DFT results

Calculations on Hf6Ta3Sn4C6 (space group P63/mmc) with r2SCAN yield a formation energy per atom of -0.75 eV per atom.
With r2SCAN+rVV10, we obtain for Bi2CdTe4 (space group R-3m) a formation energy per atom of -0.32 eV per atom.
Calculations on SnGe2Cl6 (space group C2/c) with r2SCAN+rVV10 yield a formation energy per atom of -1.01 eV per atom.
With r2SCAN, we obtain for La2NiCu3Ga4 (space group P-4m2) a formation energy per atom of -0.49 eV per atom.